Task: estimate the DFT (r2SCAN) result for monoclinic Pd5Ag2ZnSn2 (C2/m).
Answer: net spin moment 0.00 μ_B/atom

Q: What does r2SCAN+D4 give for tetragonal HfONH (I4/m)?
A: The net spin moment is 0.00 μ_B/atom.

Task: estimate the DFT (PBE) result for KLa(CO3)2 (Pmc21).
Answer: net spin moment 0.00 μ_B/atom

Q: What does DFT (r2SCAN) give for rhombohedral PbCdF6 (R-3)?
A: The net spin moment is 0.00 μ_B/atom.

Q: What does r2SCAN+rVV10 give for monoclinic KBiPt2O6 (C2/m)?
A: The net spin moment is 0.00 μ_B/atom.

Q: What does r2SCAN+rVV10 give for BaCrUO7 (Cmcm)?
A: The net spin moment is 0.00 μ_B/atom.

Q: What does r2SCAN+rVV10 give for trigonal potassium hexafluorotitanate (P-3m1)?
A: The net spin moment is 0.00 μ_B/atom.

Q: What does DFT (PBE) give for tetragonal Sc2Ni3Al4Si6 (I4/mmm)?
A: The net spin moment is 0.00 μ_B/atom.